Cs2Al2SeS3 (Pm)
functional: r2SCAN
computed band gap: 3.65 eV

InSn2N (R-3m)
functional: HSE06
computed band gap: 0.00 eV

Ta2AgPdAl2 (C2/m), on the lattice of Ta2CuPdAl2
functional: r²SCAN+rVV10
computed band gap: 0.00 eV

GaBaBO3F2 (P63/m)
functional: HSE03
computed band gap: 6.93 eV